Simulation summary

Crystal & Space group & Case & Method & Remark & Result \\
\hline
RbMgRhF6 & Imma, #74 & - & DFT (r2SCAN) & - & energy above hull 0.0 meV/atom; cohesive energy 4.27 eV/atom; density 4.00 g/cm³ \\
Zn2SnSeS3 & Cm, #8 & - & DFT (r2SCAN) & - & mean electron mass 0.21 electron masses \\
calcium ferrite-type SrIn2O4 & - & - & DFT (r2SCAN) & - & elastic constant (C11) 225 GPa; elastic constant (C12) 83.7 GPa; elastic constant (C13) 97.1 GPa; elastic constant (C22) 284 GPa; elastic constant (C23) 104 GPa; elastic constant (C33) 247 GPa \\
La6N3S4Br & Pnma, #62 & - & DFT (r2SCAN) & - & field gradient Vzz (Br) -4.08 ×10²¹ V/m²; field gradient's asymmetry (Br) 0.81; quadrupole coupling size (Br) 30.4 MHz; highest NQR line (Br) 16.8 MHz \\
Ni3TeO8 & P2, #3 & - & hybrid DFT (HSE06) & - & sizes of the largest moments within atomic spheres (Ni) 1.38 μB; sizes of the largest moments within atomic spheres (O) 0.78 μB \\
Ba2HgAsP & Cmc21, #36 & - & r²SCAN+rVV10 shifted to the HSE06 gap & - & calculated onset above band gap 0.24 eV; onset of direct absorption at 10 per μm 1.86 eV; direct absorption at 589 nm 15 per μm; efficiency of an ideal solar cell 0.5 μm thick by direct absorption 20.7 % \\
hexagonal SrAs(10-10)/hexagonal CaTa4O11(10-12) & - & - & r²SCAN+rVV10 & - & shortest distance across 2.36 Å \\
Sr3(SH)4S & P-3m1 & - & r²SCAN+rVV10 & - & electron density of states mass 2.2 m_e; effective density of conduction states at 300 K 7.9e+19 per cm³; distance to the next conduction band 0.52 eV; hole mass 1.6 m_e; hole density of states mass 2.5 m_e; effective density of valence states at 300 K 9.9e+19 per cm³ \\
La3PtSi3 & Imm2 & - & DFT (r2SCAN) & - & net spin moment (with spin-orbit coupling) 0.57 μB per formula unit \\
Sc3Cu4Sn2Si2 & Immm, #71 & - & DFT (r2SCAN) & - & states at the Fermi level per eV per atom of its element (Sc 3d) 0.34; states at the Fermi level per eV per atom of its element (Cu 3d) 0.069; states at the Fermi level per eV per atom of its element (Sn 5s) 0.004; states at the Fermi level per eV per atom of its element (Sn 5p) 0.090; states at the Fermi level per eV per atom of its element (Si 3p) 0.22 \\
TlCuMnBr6 & P312, #149 & - & r²SCAN+U+rVV10 & - & states at Fermi level with spin-orbit coupling 0.28 per eV per atom \\
Ga3AlN2P2 & Cm, #8 & +1.5% uniaxial strain along [010], other dimensions held & PET-OMat-S+D3(BJ) (machine-learned potential) & without LO-TO splitting & top optical phonon 561 cm⁻¹ \\